Calculated properties

Pb₄Ir₃ (space group R3̄m, no. 166) | MACE-MPA-0 (machine-learned potential) | VRH shear modulus G 36.66 GPa | VRH Young's modulus 99.29 GPa | elastic stiffness c11 144.1 GPa | elastic stiffness c12 88.95 GPa | elastic stiffness c13 98.50 GPa | elastic stiffness c33 166.5 GPa
CuBaSi (space group P6̄m2, no. 187) | r2SCAN+D3(BJ) | volume 25 Å³ per atom